Computed values

DFT-PBEsol run on MnFeCo6Ni6 (P-6) finished: volume of the unit cell = 147.6 Å³, number of formula units Z = 1